Calculated properties

| Compound | Symmetry | System | Functional | Work function [eV] | measured |
|---|---|---|---|---|---|
| BiYbSb | Amm2 | (010)-oriented surface, t_film = 9.1 Å | GGA-PBE | 3.7 | - |
| NaCl-type YS | - | (100)-oriented surface | r²SCAN | 2.2 | - |
| InAu₂Lu | Fm3̄m | (111)-oriented surface | r²SCAN | 4.4 | - |
| WC-type TaN | - | (112̄0)-oriented surface, t_film = 8.8 Å | GGA-PBEsol | 4.5 | TaN (phase not stated): work function = 4.3 eV (film, approximate, gate metal) |
| Pt₂LuSi | Pnma | (100)-oriented surface | r²SCAN | 3.1 | - |
| PbCuPd | P6₃/mmc | (101̄2)-oriented surface | r2SCAN+rVV10 | 4.3 | - |
| TiNiGeSi | Pmn21 | (100) surface, 7.7 Å film | r²SCAN | 4.3 | - |
| Pt2Si | Fm-3m | (110) surface | GGA-PBE | 5.2 | Pt2Si (I4/mmm): work function = 5.6 eV |